Computed values

HSE06 hybrid DFT run on Na₂Mn₂(C₂O₄)(SO₃)₂·2H₂O (C2/c, no. 15) finished: calculated VBM–CBM gap = 3.71 eV
r2SCAN meta-GGA run on ScBC (Immm, no. 71) finished: hyperbolic window width = 0.00 eV, mean imaginary part of the interband dielectric function from 800 to 2500 nm = 34